{"compound": "HgZnTe2", "space_group": "P-4m2", "system": "Li on Zn's site, in the growth that favours it most", "method": "r²SCAN+rVV10 with HSE06 band edges", "formation energy with the Fermi level at midgap [eV]": 0.07}
{"compound": "Al3B3As4Sb2", "space_group": "P3m1, trigonal", "system": "biaxially strained by +0.75% in the (0001) plane", "method": "r²SCAN+SOC", "elastic strain energy [meV/atom]": 1.249, "average in-plane stress (σxx + σyy)/2 (tensile > 0) [GPa]": 1.313}
{"compound": "Cs3P2Cl9", "space_group": "P-3m1, trigonal", "method": "HSE06", "calculated E_gap [eV]": 2.8}
{"compound": "CrSi on InGaP2(001)", "method": "r2SCAN", "interface energy [J/m2]": 1.53}
{"compound": "MnCo4Ga3", "space_group": "R-3m, rhombohedral", "system": "biaxially strained by -3.6% in the (0001) plane", "method": "r2SCAN", "magnetic moment [μB/atom]": 0.7}
{"compound": "ordered Cd0.5Zn0.5Se", "space_group": "R3m, rhombohedral", "method": "r²SCAN and r²SCAN+rVV10", "remark": "signs depend on the cell's orientation", "ionic part of the EO coefficient r33 [pm/V]": -0.37, "ionic part of the EO coefficient r22 [pm/V]": 0.49, "ionic part of the EO coefficient r51 [pm/V]": 0.41, "ionic part of the EO coefficient r13 [pm/V]": 0.11}
{"compound": "YFe2S3", "space_group": "P-3m1", "method": "r2SCAN", "remark": "not the ground state", "minimum optical phonon frequency ω_min at the Γ point (imaginary modes negative) [cm-1]": -337.6}
{"compound": "Sr2Pt2Cd(011) surface", "space_group": "Immm, orthorhombic", "system": "half a plane of Cd termination above Pt", "method": "r2SCAN", "work function φ [eV]": 3.3}